Calculations on hexagonal DyZnIn (space group P6₃/mmc) with DFT (r2SCAN) yield a bulk modulus of 72 GPa.
Calculations on BaNiSi (space group Cmce) with DFT (r2SCAN) yield a bulk modulus of 59 GPa.